{"compound": "AgMgInSe3", "space_group": "Cm", "method": "r2SCAN+SOC", "remark": "The undoped crystal's own electrons and holes change the coefficient by 10 μV/K or more up to 10¹⁸ per cm³ at 600 K and up to 10¹⁹ at 900 K, and the second set's often at heavier doping and lower temperature too. Those values hang on the gap, and on giving electrons and holes the same relaxation time. r2SCAN usually makes a gap too narrow. HSE06 gives these bands a gap of 1.21 eV", "σ/τ (undoped, best-conducting axis, 600 K) [×10¹⁸ per Ω m s]": 0.011, "σ/τ (undoped, best-conducting axis, 900 K) [×10¹⁸ per Ω m s]": 0.17, "undoped conductivity-to-relaxation-time ratio in the second most conductive principal direction at 600 K [×10¹⁸ per Ω m s]": 0.0064, "undoped conductivity-to-relaxation-time ratio in the second most conductive principal direction at 900 K [×10¹⁸ per Ω m s]": 0.099, "smallest eigenvalue of the σ/τ tensor at zero doping and 600 K [×10¹⁸ per Ω m s]": 0.0054, "smallest eigenvalue of the σ/τ tensor at zero doping and 900 K [×10¹⁸ per Ω m s]": 0.083}
{"compound": "stannite Cu2ZnSiTe4", "space_group": "I-42m", "method": "HSE06+SOC", "intrinsic a-axis conductivity per unit relaxation time (σa/τ) at T = 600 K [×10¹⁸ per Ω m s]": 0.0012, "intrinsic a-axis conductivity per unit relaxation time (σa/τ) at T = 900 K [×10¹⁸ per Ω m s]": 0.035, "intrinsic c-axis conductivity per unit relaxation time (σc/τ) at T = 600 K [×10¹⁸ per Ω m s]": 0.0010, "intrinsic c-axis conductivity per unit relaxation time (σc/τ) at T = 900 K [×10¹⁸ per Ω m s]": 0.030}
{"compound": "CuGa3P2Se2", "space_group": "P-4m2", "method": "r2SCAN+SOC", "remark": "The undoped crystal's own electrons and holes change the coefficient by 10 μV/K or more up to 10¹⁹ per cm³ at 900 K, and the second set's often at heavier doping and lower temperature too. Those values hang on the gap, and on giving electrons and holes the same relaxation time. r2SCAN usually makes a gap too narrow. HSE06 gives these bands a gap of 1.53 eV", "undoped electrical conductivity over relaxation time at 600 K [×10¹⁸ per Ω m s]": 0.0020, "undoped electrical conductivity over relaxation time at 900 K [×10¹⁸ per Ω m s]": 0.062}
{"compound": "WMoSe4", "space_group": "P-6m2", "method": "HSE06+SOC", "undoped electrical conductivity over relaxation time at 600 K [×10¹⁸ per Ω m s]": 4.2e-05, "undoped electrical conductivity over relaxation time at 900 K [×10¹⁸ per Ω m s]": 0.0045}
{"compound": "Ag5(PO4)Te", "space_group": "P4/nmm", "method": "HSE06+SOC", "intrinsic a-axis conductivity per unit relaxation time (σa/τ) at T = 900 K [×10¹⁸ per Ω m s]": 0.0017, "intrinsic c-axis conductivity per unit relaxation time (σc/τ) at T = 900 K [×10¹⁸ per Ω m s]": 0.0013}
{"compound": "NdRuAsO", "space_group": "P4/nmm", "method": "r2SCAN+SOC", "remark": "The undoped crystal's own electrons and holes change the coefficient by 10 μV/K or more up to 10²¹ per cm³ at 300 K, up to 10²¹ at 600 K and up to 10²¹ at 900 K, and the second set's often at heavier doping and lower temperature too. Those values hang on the overlap, and on giving electrons and holes the same relaxation time. r2SCAN can close a real gap. In the DFT code and without spin-orbit coupling, HSE06 gives these bands no gap", "undoped electrical conductivity over relaxation time at 300 K [×10¹⁸ per Ω m s]": 140, "undoped electrical conductivity over relaxation time at 600 K [×10¹⁸ per Ω m s]": 140, "undoped electrical conductivity over relaxation time at 900 K [×10¹⁸ per Ω m s]": 140}
{"compound": "Cu2ZnTiS4", "space_group": "I-42m", "method": "HSE06+SOC", "intrinsic a-axis conductivity per unit relaxation time (σa/τ) at T = 900 K [×10¹⁸ per Ω m s]": 0.00059, "intrinsic c-axis conductivity per unit relaxation time (σc/τ) at T = 900 K [×10¹⁸ per Ω m s]": 0.00012}
{"compound": "Lu2Ta2O7", "space_group": "Fd-3m", "method": "r2SCAN+SOC", "remark": "The undoped crystal's own electrons and holes change the coefficient by 10 μV/K or more up to 10²⁰ per cm³ at 300 K, up to 10²¹ at 600 K and up to 10²¹ at 900 K, and the second set's often at heavier doping and lower temperature too. Those values hang on the overlap, and on giving electrons and holes the same relaxation time. r2SCAN can close a real gap. HSE06 gives these bands no gap", "undoped electrical conductivity over relaxation time at 300 K [×10¹⁸ per Ω m s]": 20, "undoped electrical conductivity over relaxation time at 600 K [×10¹⁸ per Ω m s]": 22, "undoped electrical conductivity over relaxation time at 900 K [×10¹⁸ per Ω m s]": 25}
{"compound": "LuRh3C", "space_group": "Pm-3m", "method": "r2SCAN+SOC", "remark": "The undoped crystal's own electrons and holes change the coefficient by 10 μV/K or more up to 10²⁰ per cm³ at 300 K, up to 10²¹ at 600 K and up to 10²¹ at 900 K, and the second set's often at heavier doping and lower temperature too. Those values, of which some even have their sign reversed, hang on the overlap, and on giving electrons and holes the same relaxation time. r2SCAN can close a real gap. HSE06 gives these bands no gap", "undoped electrical conductivity over relaxation time at 300 K [×10¹⁸ per Ω m s]": 42, "undoped electrical conductivity over relaxation time at 600 K [×10¹⁸ per Ω m s]": 47, "undoped electrical conductivity over relaxation time at 900 K [×10¹⁸ per Ω m s]": 56}
{"compound": "Ru2ZrSi", "space_group": "Fm-3m", "method": "HSE06+SOC", "undoped electrical conductivity over relaxation time at 600 K [×10¹⁸ per Ω m s]": 0.0029, "undoped electrical conductivity over relaxation time at 900 K [×10¹⁸ per Ω m s]": 0.091}
{"compound": "SrTeS2", "space_group": "C2/c", "method": "r2SCAN+SOC", "remark": "The undoped crystal's own electrons and holes change the coefficient by 10 μV/K or more up to 10¹⁹ per cm³ at 900 K, and the second set's often at heavier doping and lower temperature too. Those values, of which some even have their sign reversed, hang on the gap, and on giving electrons and holes the same relaxation time. r2SCAN usually makes a gap too narrow. HSE06 gives these bands a gap of 1.45 eV", "σ/τ (undoped, best-conducting axis, 600 K) [×10¹⁸ per Ω m s]": 0.0031, "σ/τ (undoped, best-conducting axis, 900 K) [×10¹⁸ per Ω m s]": 0.10, "undoped conductivity-to-relaxation-time ratio in the second most conductive principal direction at 600 K [×10¹⁸ per Ω m s]": 0.0030, "undoped conductivity-to-relaxation-time ratio in the second most conductive principal direction at 900 K [×10¹⁸ per Ω m s]": 0.10, "smallest eigenvalue of the σ/τ tensor at zero doping and 600 K [×10¹⁸ per Ω m s]": 0.00039, "smallest eigenvalue of the σ/τ tensor at zero doping and 900 K [×10¹⁸ per Ω m s]": 0.013}
{"compound": "NbO2I", "space_group": "Pnma", "method": "HSE06+SOC", "σb/τ (undoped, 900 K) [×10¹⁸ per Ω m s]": 0.00017, "intrinsic c-axis conductivity per unit relaxation time (σc/τ) at T = 900 K [×10¹⁸ per Ω m s]": 0.00070}